formula, space group, theory, remark, result
FeInIrTi, No. 216, r2SCAN meta-GGA, -, unit cell volume (Z = 4) 235.9 Å³
CrF6Sb, No. 148, r2SCAN meta-GGA, doubtful: two programs disagree under PBEsol, unit cell volume (hexagonal axes) 345.9 Å³; number of atoms in the cell 24
As2AuCoSi2, No. 160, MACE-MPA-0 (machine-learned potential), -, unit cell volume (hexagonal axes) 306.7 Å³; number of formula units Z 3
Cs5CuSb2, No. 166, DFT (PBEsol), -, "unit cell volume (hexagonal axes, Z = 3) 1016 Å³"
SrCl2, P-3m1, DFT-LDA, -, unit cell volume 86.87 Å³; number of atoms in the cell 3
As4Zr3, No. 220, PET-OMAD-S (machine-learned potential), -, unit cell volume 529.2 Å³; number of atoms in the cell 28; volume per atom 18.90 Å³
SrPbGeSe4, Ama2, r²SCAN+rVV10, -, unit cell volume 793.0 Å³; number of formula units Z 4
SnGeSSe3, P3m1, PBE+D3(BJ), -, unit cell volume 138.5 Å³; number of formula units Z 1
AlLi2MnS4, No. 10, r2SCAN meta-GGA, -, unit cell volume 129.0 Å³; number of formula units Z 1; volume per atom 16.12 Å³
CaPPt, No. 187, r2SCAN meta-GGA, -, unit cell volume (Z = 1) 59.76 Å³
Hf2S4Te2Zr, No. 164, r²SCAN+rVV10, -, unit cell volume 226.1 Å³; number of formula units Z 1; volume per atom 25.12 Å³
Ge3N8Si3, No. 166, DFT (PBEsol), -, unit cell volume (hexagonal axes) 381.3 Å³; number of formula units Z 3; volume per atom 9.078 Å³
SrPdNiGa5, Imm2, DFT (PBEsol), -, unit cell volume 284.7 Å³; number of atoms in the cell 16
MgN4Nb2, No. 8, r2SCAN meta-GGA, -, unit cell volume 346.6 Å³; number of formula units Z 4
As2SeSr4, No. 227, r²SCAN+rVV10, -, unit cell volume 2154 Å³; number of formula units Z 8
Bi3Ga3InP, No. 25, HSE06 hybrid DFT, -, unit cell volume 241.4 Å³; number of atoms in the cell 8